First-principles data

InAlTe3 (space group Cc, no. 9)
functional: a model fitted to full electron-phonon transport (PBEsol, on bands fitted to HSE06's, with spin-orbit coupling)
best power factor with holes, as a mean over directions, by a model fitted to full matrix elements: 6.1 μW/(cm K²)
best power factor with electrons, as a mean over directions, by a model fitted to full matrix elements: 5.9 μW/(cm K²)